Computed values

Compound; Space group; Case; observed; Method; Result
MgSc2O4; Fd-3m; holes; -; HSE06 + spin-orbit coupling; "Seebeck coefficient α for a doping density of 1e+18/cm³ at 900 K 871 μV/K; Seebeck coefficient α for a doping density of 1e+19/cm³ at 900 K 673 μV/K; Seebeck coefficient α for a doping density of 1e+20/cm³ at 900 K 475 μV/K; Seebeck coefficient α for a doping density of 1e+21/cm³ at 900 K 278 μV/K"
olivine-type Ca2SiS4; -; N substitutional on S, crystallographic site 4c, frac. coords. [0.05, 0.25, 0.72]; -; r2SCAN with HSE06 band edges; "(+/2+) double donor level above the valence band 0.35 eV; (+/2+) double donor level below the conduction band 3.90 eV; (0/+) donor level above the valence band 0.41 eV; donor ionization energy (0/+) 3.84 eV; acceptor ionization energy (-/0) 1.09 eV; (-/0) acceptor level below the conduction band 3.17 eV"
Gd2Mo3O12; #15; at T = 300 K; -; DFT (r2SCAN); "cutoff frequency for 50% of the phonon heat transport 62 cm^-1; cutoff frequency for 90% of the phonon heat transport 444 cm^-1"
chalcopyrite CdGeP2; #122; -; formation enthalpy = -97.2 kJ/mol, or -0.252 eV/atom; r2SCAN0; E_f -0.2 eV per atom